First-principles data

Task: estimate the r²SCAN result for ordered Ba0.5Ca0.5Pd (R-3m).
Answer: average Bader volume per Ba atom 29.6 Å3, average Bader volume per Ca atom 14.9 Å3 and average Bader volume per Pd atom 33.4 Å3

Task: estimate the r²SCAN result for zinc germanium diarsenide (R3m).
Answer: average Bader volume per Zn atom 15.6 Å3, average Bader volume per Ge atom 20.3 Å3 and average Bader volume per As atom 27.6 Å3

Task: estimate the r²SCAN result for Sr2LaGaO5 (Fmmm).
Answer: average Bader volume per Sr atom 16.3 Å3, average Bader volume per La atom 17.8 Å3, average Bader volume per Ga atom 8.7 Å3 and average Bader volume per O atom 14.6 Å3

Task: estimate the r²SCAN+U result for K2UBr2Cl4 (C2/m).
Answer: average Bader volume per K atom 23.4 Å3, average Bader volume per U atom 19.1 Å3, average Bader volume per Br atom 43.5 Å3 and average Bader volume per Cl atom 36.0 Å3

Q: What does r²SCAN give for Ca3Zn2In9 (Immm)?
A: The average Bader volume per Ca atom is 15.8 Å3, the average Bader volume per Zn atom is 20.6 Å3 and the average Bader volume per In atom is 28.9 Å3.

Q: What does r²SCAN+rVV10 give for CsLiSrCl4 (P2_1/m)?
A: The average Bader volume per Cs atom is 38.7 Å3, the average Bader volume per Li atom is 3.3 Å3, the average Bader volume per Sr atom is 18.8 Å3 and the average Bader volume per Cl atom is 34.5 Å3.

Q: What does r²SCAN give for Ti2RhPt5 (Pbam)?
A: The average Bader volume per Ti atom is 8.8 Å3, the average Bader volume per Rh atom is 15.0 Å3 and the average Bader volume per Pt atom is 17.2 Å3.

Q: What does r²SCAN give for Sc2IrCu (P4/mmm)?
A: The average Bader volume per Sc atom is 10.4 Å3, the average Bader volume per Ir atom is 26.7 Å3 and the average Bader volume per Cu atom is 19.4 Å3.

Q: What does r²SCAN+rVV10 give for C9H6N2OS2 (P-1)?
A: The average Bader volume per C atom is 9.6 Å3, the average Bader volume per H atom is 5.8 Å3, the average Bader volume per O atom is 17.2 Å3, the average Bader volume per N atom is 14.0 Å3 and the average Bader volume per S atom is 27.0 Å3.

Q: What does r²SCAN give for Hf2AgZn (P4mm)?
A: The average Bader volume per Hf atom is 18.3 Å3, the average Bader volume per Ag atom is 20.6 Å3 and the average Bader volume per Zn atom is 16.7 Å3.

Task: estimate the r²SCAN result for Ba2Au6GaBi (C2/m).
Answer: average Bader volume per Ba atom 28.2 Å3, average Bader volume per Au atom 26.9 Å3, average Bader volume per Ga atom 15.5 Å3 and average Bader volume per Bi atom 31.2 Å3

Task: estimate the r²SCAN+rVV10 result for C6H4BrNO3 (P21/c).
Answer: average Bader volume per C atom 10.6 Å3, average Bader volume per H atom 5.7 Å3, average Bader volume per O atom 15.8 Å3, average Bader volume per N atom 7.0 Å3 and average Bader volume per Br atom 32.6 Å3